DFT results

Within r2SCAN meta-GGA, Li₂HfF₆ (space group P-31m, #162) is found to have a cell volume (Z = 1) of 97.74 Å³. Cs2BaP2O7 (space group P21/c) was studied in r2SCAN meta-GGA, where its volume of the unit cell equals 901.0 Å³ and its number of atoms in the cell equals 48. SrSnS₂ (space group P3₁, #144) was studied in r2SCAN+rVV10, where its volume of the unit cell (24 atoms) equals 638.2 Å³. Fe5Co3 (space group P4/mbm) was studied in r2SCAN meta-GGA, where its volume of the conventional unit cell equals 364.5 Å³, its number of atoms in the cell equals 32 and its volume per atom equals 11.39 Å³. Hf₂Pt₁₂AlGa (space group I4/mmm, #139) was studied in r2SCAN+SOC, where its cell volume V equals 493.7 Å³, its number of formula units Z equals 2 and its volume per atom equals 15.43 Å³. Pd₂ThO₄ (space group I4₁/a, #88) was studied in r2SCAN meta-GGA, where its cell volume equals 358.1 Å³ and its number of atoms in the cell equals 28. 1T-PtSe₂ was studied in r2SCAN+D3(BJ), where its conventional cell volume (3 atoms) equals 62.66 Å³ and its volume per atom equals 20.89 Å³. Within r2SCAN meta-GGA, Na (space group Im-3m, #229) is found to have a unit-cell volume of 75.47 Å³ and a number of atoms in the cell of 2. Au₆PNbS₈ (space group P-4m2, #115) was studied in r2SCAN meta-GGA, where its unit cell volume equals 453.1 Å³ and its number of atoms in the cell equals 16. chernovite (YAsO₄) was studied in rVV10, where its unit cell volume equals 323.8 Å³ and its number of formula units Z equals 4. K3AuSn4 (space group Pmmn) was studied in DFT (PBEsol), where its cell volume (Z = 2) equals 564.0 Å³ and its volume per atom equals 35.25 Å³. orthorhombic GdFeO₃ was studied in PBE0, where its unit cell volume equals 229.8 Å³, its number of formula units Z equals 4 and its volume per atom equals 11.49 Å³. Sr2Pd3AuSi4 (space group P-4m2) was studied in r2SCAN meta-GGA, where its volume of the unit cell (10 atoms) equals 187.9 Å³ and its volume per atom equals 18.79 Å³. Sr3Ca3Sn10 (space group C2) was studied in r2SCAN meta-GGA, where its volume of the unit cell equals 966.6 Å³ and its number of formula units Z equals 2. Within r2SCAN+rVV10, PbBiO2I (space group I4mm) is found to have a unit cell volume (Z = 2) of 221.9 Å³. Sr₂₃MgNb₄O₃₂ (space group Cm, #8) was studied in r2SCAN meta-GGA, where its unit cell volume (Z = 2) equals 2030 Å³ and its volume per atom equals 16.92 Å³. MnP (space group Pnma, #62) was studied in SevenNet-0 (machine-learned potential), where its volume of the conventional unit cell equals 94.64 Å³ and its number of formula units Z equals 4. HfSn3O8 (space group P2/c) was studied in r2SCAN meta-GGA, where its volume of the unit cell (Z = 2) equals 287.5 Å³ and its volume per atom equals 11.98 Å³. Within DFT (PBEsol), Li4Cu5 (space group I4/mmm) is found to have a unit cell volume (Z = 2) of 218.1 Å³ and a volume per atom of 12.12 Å³. Within r2SCAN meta-GGA, Ca₄HfAs₄ (space group P-3, #147) is found to have a cell volume V (Z = 3) of 743.0 Å³ and a volume per atom of 27.52 Å³. Zn₄Si₃GeN₈ (space group P1, #1) was studied in DFT (PBEsol), where its unit cell volume equals 168.5 Å³ and its number of formula units Z equals 1. rock-salt YTe (space group Fm-3m, #225) was studied in r2SCAN+rVV10, where its unit cell volume equals 231.3 Å³ and its number of atoms in the cell equals 8. Within r2SCAN+rVV10, BiTi2O6 (space group P-31m) is found to have a cell volume V (18 atoms) of 211.7 Å³. Within DFT-LDA, TiHf₂Si₆ (space group C222, #21) is found to have a cell volume (Z = 2) of 267.7 Å³. GaInBi₂ (space group R3m, #160) was studied in r2SCAN meta-GGA, where its unit cell volume (hexagonal axes) equals 423.8 Å³, its number of formula units Z equals 3 and its volume per atom equals 35.32 Å³. Within AM05, KRhTe₂ (space group P-3m1, #164) is found to have a volume of the unit cell of 112.0 Å³ and a number of formula units Z of 1. ThPb₃ (space group Pm-3m, #221) was studied in r2SCAN meta-GGA, where its volume of the unit cell (4 atoms) equals 117.2 Å³. Within DFT (PBEsol), CrZr₃₁N₃₂ (space group Pm-3m, #221) is found to have a volume of the unit cell (64 atoms) of 748.8 Å³. Within DFT (PBEsol), V2Sn (space group I4/mmm) is found to have a volume of the conventional unit cell of 92.27 Å³ and a number of atoms in the cell of 6. Within CHGNet 0.3.0 (machine-learned potential), Li₂MnO₂F (space group Cc, #9) is found to have a conventional cell volume (Z = 4) of 223.9 Å³. NdSb₂ (space group Cmce, #64) was studied in r2SCAN+rVV10, where its unit cell volume equals 702.2 Å³ and its number of formula units Z equals 8. ReNiSn (space group F-43m) was studied in DFT (PBEsol), where its unit cell volume (12 atoms) equals 199.8 Å³.